Calculated properties

HSE gives AlAuYLi (space group F-43m, #216) a calculated band gap of 0.41 eV.
GGA-PBEsol predicts that MoTaNb2 (space group Fm-3m, #225) has a resistivity at 300 K of 9.7 μΩ cm.
r²SCAN predicts that Pt7MgSb2P2 (space group I4/mmm, #139) has a bulk modulus of 155 GPa.
r²SCAN+rVV10 gives GdAg3Br6 (space group C2) a Curie Weiss temperature of -0.13 K.
r²SCAN+D3(BJ) predicts that PtNO2F6 (space group Cmmm, #65) has a lattice constant b of 6.885 Å, a lattice constant c of 5.547 Å, a density of 4.636 g/cm³ and a mean distance to the nearest neighbour of 1.660 Å.
r²SCAN predicts that Mg2HfPd2 (space group Cmmm) has a formation energy of -0.52 eV per atom.
r²SCAN gives Nb4BC2 (space group Cmcm, #63) an electrons per atom (filled shells, Nb 4d) of 4.0, a band centre from the Fermi level (filled shells, Nb 4d) of -3.30 eV, an electrons per atom (filled shells, B 2p) of 2.5, a band centre from the Fermi level (filled shells, B 2p) of -3.04 eV, an electrons per atom (filled shells, C 2p) of 3.2 and a band centre from the Fermi level (filled shells, C 2p) of -4.45 eV.
HSE gives a La atom occupying a Hf lattice site adjacent to a La atom occupying a Hf lattice site (La_Hf–La_Hf) in ordered Hf0.5Zr0.5O2 (space group Pc, #7) (alloy in an ordered configuration) (remark: the host may rearrange around La_Hf–La_Hf(0); La_Hf–La_Hf can rearrange into a lower defect) a binding energy (positive if they attract) (between neutral defects) of 0.53 eV.